r2SCAN+rVV10 run on 1L-α-In2Se3 (octahedral In down)/ZrSiSe interface finished: unrelaxed W_sep = 0.305 J m⁻², height of the monolayer above the substrate surface = 3.186 Å, work function Φ of the contact = 4.870 eV, change in E_vac after adding the 2D layer = -0.908 eV
PBEsol run on Cu2Ba2STeSe (Cm), -1% isotropic strain within the (001) plane finished: lowest zone-center optical phonon frequency (negative if imaginary) = 58.37 1/cm
r2SCAN run on ZnScSb2 (Cm) finished: stiffness coefficient c11 = 102 GPa, stiffness coefficient c12 = 40.8 GPa, stiffness coefficient c13 = 53.3 GPa, stiffness coefficient c22 = 102 GPa, stiffness coefficient c23 = 49.5 GPa, stiffness coefficient c33 = 106 GPa
r2SCAN+U run on Fr2CeAgI6 (Fm-3m) finished: max. NQR freq. (I) = 92.6 MHz
r2SCAN run on TiRhMnSe4 (Cm), T = 300 K (remark: metallic, and in good metals electrons carry most of the heat; the lattice part leaves out scattering by electrons, so may be too high) finished: lattice thermal conductivity κ_L = 1.5 W/m-K, lattice thermal conductivity κ_pure of isotopically pure material = 1.5 W/m-K, lattice thermal conductivity including grain-boundary scattering (100 nm grains) = 1.3 W/m-K, thermal diffusivity of the lattice = 0.76 mm²/s, constant-volume volumetric heat capacity ρc_v = 1.99 MJ/(m³ K), heat-capacity-weighted phonon–phonon linewidth in per cent of frequency = 3.2
r2SCAN+D3(BJ)-ATM+SOC run on Pd4NbTa3 (I4/mmm) finished: electronic density of states near the Fermi level (within about 0.4 eV) = 0.684 states/eV per atom, formation energy referenced to the P4/mmm phases of NbPd and TaPd = -1.662 meV/atom
r2SCAN run on V4Mo3Fe (P4/mmm) finished: average volume of vanadium atoms by Bader partitioning = 10.8 Å^3, average volume of molybdenum atoms by Bader partitioning = 17.7 Å^3, average volume of iron atoms by Bader partitioning = 15.2 Å^3
r2SCAN+rVV10 run on BiGa2As (P-4m2) finished: formation energy = -0.2 eV atom⁻¹
r2SCAN+rVV10 run on C14H12BrClN2O4 (P21) finished: ΔE_hull = 329 meV/atom, cohesive energy = 4.91 eV atom⁻¹, crystal density = 1.77 g cm⁻³
r2SCAN run on Ta3Ge2 (P4/mbm) (remark: metallic, and in good metals electrons carry most of the heat) finished: bulk-to-shear modulus ratio = 2.11, speed of sound (longitudinal) = 4.91 km/s, speed of sound (transverse waves) = 2.64 km/s, average sound velocity = 2.95 km/s, Debye temperature = 345 K, minimal lattice thermal conductivity (k_min) = 0.88 W/m-K
r2SCAN with hybrid band edges run on Al0.6Zr0.4O1.03N0.44/GaN stack (remark: a learned potential made the glass; this method failed a lab check: barrier for electrons) finished: conduction-band offset ΔE_c (barrier for electrons) = 1.373 eV
r2SCAN+rVV10 run on Ba2CaAl2P4 (C2/m) finished: b-axis electron effective mass = 0.17 m0, electron effective mass at 9° from the c axis = 0.61 m0, conduction-band effective mass 9° off the bc-plane normal = 1.2 m0